Computed values

At the DFT-r2SCAN level, VMnIr₂ in Pmm2, #25 shows a bare plasma frequency ω_pl of 3.17 eV, a r.m.s. Fermi speed of 2.88 ×10⁵ m/s, a ρ·λ of 15.5 ×10⁻¹⁶ Ω m², an ω_p,min of 2.20 eV, a largest principal plasma frequency of 3.81 eV and a ρλ along the most favorable axis of 10.4 ×10⁻¹⁶ Ω m².
At the DFT-r2SCAN level, YZrNi₁₀ in Pmmm, #47 shows an electron occupation of the 4d subshell per yttrium atom of 2.3, an occupied Y 4d band centre relative to E_F of -2.81 eV, an electron occupation of the 4d subshell per zirconium atom of 3.0, an occupied Zr 4d band centre relative to E_F of -2.87 eV, an electron occupation of the 3d subshell per nickel atom of 8.8 and an occupied Ni 3d band centre relative to E_F of -2.09 eV.
At the DFT-r2SCAN level, ScZrRuRh in P4mm, #99 shows an average volume per atom of 17.0 Å3/atom.
At the DFT-r2SCAN level, BiMgO(AsO₄) in P-1, #2 shows a shear modulus of 39.8 GPa, an E-modulus of 100 GPa, a Poisson's ratio (μ) of 0.26, a D_calc of 6.07 g/cm^3, a bulk modulus B of 66.8 GPa and a universal elastic anisotropy (A_U) of 1.5.
According to DFT-r2SCAN, Sr2GeAsN in P21/m has a stiffness coefficient c11 of 114 GPa, a stiffness coefficient c12 of 22.0 GPa, a stiffness coefficient c13 of 32.6 GPa, a stiffness coefficient c22 of 89.7 GPa, a stiffness coefficient c23 of 32.0 GPa and a stiffness coefficient c33 of 84.5 GPa.
According to DFT-r2SCAN, the (1 0 1) face of Ag₂GaAlS₄ in I-4, #82 (Ag-terminated, with S, Ag, S and Ga beneath, from the bulk band edges) has an E_vac − E_VBM of 5.89 eV.
According to DFT-r2SCAN, YbFe₄Ge₂ in P4₂/mnm, #136 has a volume-normalised absorption cross-section of a small spherical particle in water over 400–700 nm of 19 μm²/μm³ and a volume-normalised absorption cross-section of a small spherical particle in water over 700–1350 nm of 5.9 μm²/μm³.
At the DFT-r2SCAN level, Yb₂ScSbO₆ in P2₁/c, #14 shows a Sb quadrupolar coupling constant C_Q (absolute value) of 23.6 MHz and a maximum antimony nuclear quadrupole resonance (NQR) frequency of 6.54 MHz.